{"formula": "monoclinic ScClIBr", "sg": "C2", "xc": "r²SCAN+D3(BJ)", "unit cell volume [Å³]": 525.7, "number of formula units Z": 4}
{"formula": "Na2Au2SeTe", "sg": "P4mm", "xc": "PET-OMat-S (machine-learned potential)", "cell volume V [Å³]": 144.3, "number of formula units Z": 1, "volume per atom [Å³]": 24.05}
{"formula": "tetragonal LiSiBO4", "sg": "I-4", "xc": "r²SCAN+rVV10", "unit-cell volume (Z = 2) [Å³]": 130.2}
{"formula": "cubic Mg2PbZrO6", "sg": "Fm-3m", "xc": "GGA-PBEsol", "cell volume [Å³]": 557.2, "number of formula units Z": 4, "volume per atom [Å³]": 13.93}
{"formula": "orthorhombic ZrPd", "sg": "Cmcm", "xc": "LDA", "unit cell volume [Å³]": 144.2, "number of atoms in the cell": 8}
{"formula": "monoclinic Na3RbAg2Bi2", "sg": "Pm", "xc": "PET-OMat-S+D3(BJ) (machine-learned potential)", "unit cell volume [Å³]": 235.0, "number of atoms in the cell": 8, "volume per atom [Å³]": 29.38}
{"formula": "tetragonal PbHgSe2", "sg": "P4/mmm", "xc": "PET-OMat-S (machine-learned potential)", "unit-cell volume (8 atoms) [Å³]": 223.9}
{"formula": "tetragonal La2CdZnP2O2", "sg": "P-4m2", "xc": "GGA-PBEsol", "cell volume V (8 atoms) [Å³]": 146.7}